DFT results

At the r2SCAN level, KFe2S2 in I4/mmm shows an in-plane (ab) hole effective mass of 1.0 m₀ and a hole effective mass along c of 16 m₀.
According to r2SCAN+rVV10, K2SrUTe4 in P2/m has a hole effective mass along b of 0.40 m₀, a mh* (7° from a) of 4.5 m₀ and a mh at 7° to the (001) plane normal of 11 m₀.
According to r2SCAN+rVV10, CsKSnI4 in I4mm has an in-plane (ab) hole effective mass of 0.089 m₀.
According to r2SCAN, RbDyW2O8 in P-3m1, no. 164 has an in-plane (ab) hole effective mass of 3.9 m₀ and a hole effective mass along c of 4.6 m₀.
At the r2SCAN level, Sr4Sn4O11 in Pm, no. 6 shows a hole band mass in a direction inclined at 15° to [001] of 0.79 m₀, an effective hole mass along a direction tilted 15° from the normal to the b–c plane of 0.91 m₀ and a hole effective mass along b of 5.7 m₀.
At the r2SCAN+U level, CrSn2V3(PO4)6 in P1 shows an effective hole mass along a direction tilted 7° from the normal to the b–c plane of 25 m₀ and a mh* at 17° from [01−1] of 40 m₀.
At the r2SCAN+rVV10 level, Cs4InSbCl12 in P4/mmm, no. 123 shows an in-plane (ab) hole effective mass of 1.7 m₀.
According to r2SCAN+rVV10, C8H10Cu2F4N4O2 in P2_1/c, no. 14 has a hole effective mass along a of 2.3 m₀.
According to r2SCAN, KUBS4 in P2_1/m, no. 11 has a hole effective mass along b of 3.1 m₀ and a mh* at 13° from [101] of 34 m₀.
At the r2SCAN+rVV10 level, KErSnBr6 in P312, no. 149 shows an in-plane (ab) hole effective mass of 5.0 m₀ and a hole effective mass along c of 3.2 m₀.
According to r2SCAN+rVV10, KNa2SbBr6 in R3, no. 146 has an in-plane (ab) hole effective mass of 10 m₀ and a hole effective mass along c of 23 m₀.
According to r2SCAN, Ba6Bi2Te3O18 in Immm, no. 71 has a hole effective mass along a of 0.70 m₀, a hole effective mass along b of 0.81 m₀ and a hole effective mass along c of 0.92 m₀.